Simulation summary

Rh$_2$Si/ZnS(001) by r²SCAN => γ$_{int}$ 1.43 J/m2
ScGe/3C-SiC(100) by r²SCAN => γ$_{int}$ 1.76 J/m2
YGe on Si(111) by r²SCAN => γ$_{int}$ 0.660 J/m2
V2B3 on 3C-SiC(001) by r²SCAN => γ$_{int}$ 2.56 J/m2
LaSi$_2$/AlGaAs$_2$(001) by r²SCAN => γ$_{int}$ -0.01 J/m2
PdTe/Si(100) by r²SCAN => γ$_{int}$ 0.40 J/m2
ZrN/Si(110) by r²SCAN => γ$_{int}$ 1.65 J/m2